{"compound": "Bi1 Mg3 N1", "space_group": "P63/mmc", "system": "temperature: 600, bands: hse06, carriers: holes, doping: 19", "method": "AMSET without the carriers' screening of phonons (r2SCAN's bands fitted to HSE06's, with spin-orbit coupling)", "hole mobility at 600 K (AMSET) [cm²/(V s)]": 53, "hole drift mobility along the second-best axis at T = 600 K from AMSET [cm²/(V s)]": 43, "relative contribution of polar optical phonons to hole scattering in the pure crystal at 600 K [%]": 99, "intrinsic hole–polar-phonon scattering rate at 600 K [per ps]": 84.8, "μ_p from AMSET at 600 K and 10¹⁹ holes/cm³ [cm²/(V s)]": 42, "p-type conductivity at p = 10¹⁹ cm⁻³ and 600 K (AMSET) [S/cm]": 68}
{"compound": "Cu1 Ga1 Hg1 Te4 Zn1", "space_group": "I-4", "system": "temperature: 600, bands: hse06, carriers: holes, doping: 19", "method": "AMSET without the carriers' screening of phonons (r2SCAN's bands fitted to HSE06's, with spin-orbit coupling)", "hole mobility at 600 K (AMSET) [cm²/(V s)]": 42, "hole drift mobility along the second-best axis at T = 600 K from AMSET [cm²/(V s)]": 40, "relative contribution of polar optical phonons to hole scattering in the pure crystal at 600 K [%]": 94, "intrinsic hole–polar-phonon scattering rate at 600 K [per ps]": 79.4, "μ_p from AMSET at 600 K and 10¹⁹ holes/cm³ [cm²/(V s)]": 36, "p-type conductivity at p = 10¹⁹ cm⁻³ and 600 K (AMSET) [S/cm]": 58}
{"compound": "Bi4 In2 S9", "space_group": "P-3c1", "method": "AMSET without the carriers' screening of phonons (r2SCAN's bands fitted to HSE06's, with spin-orbit coupling)", "hole mobility at 600 K (AMSET) [cm²/(V s)]": 12, "(S²σ)_max for hole doping (AMSET, T = 600 K) [μW/(cm K²)]": 3.1, "AMSET-predicted Seebeck coefficient α at n_h = 10¹⁹ cm⁻³ and T = 600 K [μV/K]": 313, "peak p-type ZT at 600 K with an assumed lattice thermal conductivity": 0.17, "hole drift mobility along the second-best axis at T = 600 K from AMSET [cm²/(V s)]": 10, "intrinsic hole–polar-phonon scattering rate at 600 K [per ps]": 210.7}
{"compound": "LiZr2N3", "space_group": "Cmcm", "method": "AMSET without the carriers' screening of phonons (r2SCAN's bands fitted to HSE06's, with spin-orbit coupling)", "hole mobility at 600 K (AMSET) [cm²/(V s)]": 42, "(S²σ)_max for hole doping (AMSET, T = 600 K) [μW/(cm K²)]": 11.3, "AMSET-predicted Seebeck coefficient α at n_h = 10¹⁹ cm⁻³ and T = 600 K [μV/K]": 347, "peak p-type ZT at 600 K with an assumed lattice thermal conductivity": 0.53, "hole drift mobility along the second-best axis at T = 600 K from AMSET [cm²/(V s)]": 43, "intrinsic hole–polar-phonon scattering rate at 600 K [per ps]": 80.9}